DFT results

Compound & Space group & System & Method & Remark & Surface ionization energy (G0W0) [eV] & Surface EA (G0W0) [eV] \\
\hline
trigonal Tm$_2$LiPS$_2$(0001) surface & P$\bar{3}$m1, No. 164 & against: TiO2 & G0W0@r²SCAN, with the vacuum from r²SCAN & 4f levels left out & 4.62 & 3.00 \\